At the PET-OMAD-S+D3(BJ) (machine-learned potential) level, Au₃CsP₂Rb₂ (#166) shows a unit cell volume (hexagonal axes, Z = 3) of 632.5 Å³. At the PBEsol+D3(BJ) level, AgAsCsK (#40) shows a cell volume V of 481.5 Å³ and a number of formula units Z of 4. At the HSE06 level, Bi2S3 (P31c) shows a cell volume of 535.2 Å³ and a number of atoms in the cell of 20. At the r²SCAN level, CeSiO4 (I41/amd) shows a volume of the conventional unit cell (Z = 4) of 305.0 Å³.